Computed values

1. TiV$_2$Ni$_7$ intermetallic in No. 12: r2SCAN meta-GGA net magnetic moment μ 0.00 μ_B/atom
2. RuIr intermetallic in No. 187: DFT (PBEsol) lattice constant a 2.711 Å, lattice parameter c 4.299 Å, ρ$_{calc}$ 17.80 g/cm3, mean nearest-neighbour distance 2.659 Å, shortest interatomic contact 2.659 Å
3. tribarium tungstate in No. 87: HSE06 hybrid DFT calculated direct gap E$_g$^dir 4.40 eV, ρ$_{calc}$ 6.84 g/cm3
4. InGaTe$_2$ (indium gallium telluride) in No. 123: DFT (PBEsol) calculated E$_g$ 0.00 eV
5. Gd$_2$CuGe$_6$ (gadolinium copper germanide) in No. 12: r2SCAN+rVV10 formation energy from the elements -0.53 eV per atom
6. Cs$_7$Sm$_2$Zn$_7$ intermetallic in No. 164: r2SCAN meta-GGA ρ$_{calc}$ 2.93 g/cm3, formation energy with respect to competing phases 140 meV atom⁻¹, DOS at E$_F$ 0.94 per eV per atom
7. hexagonal diamond Si in P63/mmc: WC calculated lowest direct bandgap 0.973 eV; vs observed: Si (phase not stated): smallest direct gap 3.4 eV (4 K)
8. AlCrCl$_6$ (aluminum chromium chloride) in No. 146, double counting: following, kelvin: 600: PBEsol+DMFT at 600 K percentage of magnetic-ion-derived states at the poorer edge of the DMFT gap E$_g$, reported as 0 if E$_g$ is zero or set by a wide band 67 %, site-averaged persistent magnetic moment μ_Cr in DMFT 3.1 μ_B
9. Bi2 I1 In1 S4 in No. 12: HSE06 hybrid DFT calculated direct gap E$_g$^dir 2.14 eV
10. cubic BAs in F-43m: r2SCAN meta-GGA one-third of the trace of the high-frequency dielectric tensor 9.318, long-wavelength refractive index n$_∞$ averaged over polarisation directions 3.053, birefringence (n$_e$ − n$_o$) 0.000; vs observed: refractive index 3.04 (zincblende, at 908 nm)
11. LiNiN (lithium nickel nitride) in No. 123: r2SCAN+rVV10 maximum local magnetic moment 0.64 μ_B, magnetization 0.00 T, Fermi-level spin polarization magnitude 0.0 %, lowest energy among non-FM spin configurations, referenced to FM -13 meV per magnetic atom
12. barium pyroarsenate in No. 62: r2SCAN meta-GGA formation energy from the elements -2.27 eV per atom
13. CeFe6Pd9 in R-3m: r2SCAN meta-GGA net magnetic moment μ 1.30 μ_B/atom
14. barium hexafluorozirconate in No. 67: DFT (PBE) ρ$_{calc}$ 4.57 g/cm3, formation energy with respect to competing phases 13 meV atom⁻¹, cohesive energy 5.72 eV per atom
15. CaPb$_2$O$_3$ (calcium lead oxide) in No. 71: r2SCAN meta-GGA net magnetic moment μ 0.00 μ_B/atom
16. TiMoCo6 in P-6m2: SevenNet-l3i5 (machine-learned potential) G$_{Hill}$ 59.24 GPa, E$_{VRH}$ 162.5 GPa, C$_{11}$ 289.4 GPa, C$_{12}$ 192.4 GPa, C$_{13}$ 148.2 GPa, C$_{33}$ 349.4 GPa